Simulation summary

[r²SCAN] PdNi4V5 (P4/mmm, no. 123): V 3d projected DOS at the Fermi level (states/eV per V atom) = 0.91, Ni 3d projected DOS at the Fermi level (states/eV per Ni atom) = 0.66, Pd 4d projected DOS at the Fermi level (states/eV per Pd atom) = 0.29
[r2SCAN+rVV10] YLa2Sb3 (Immm, no. 71): DOS(E_F) (with SOC) = 0.11 per eV per atom
[r²SCAN] Zn5MoTi6 (Cmmm, no. 65): formation energy = -0.23 eV/atom
[r²SCAN] Mg2MnTiN4 (P2/m): bulk modulus = 216 GPa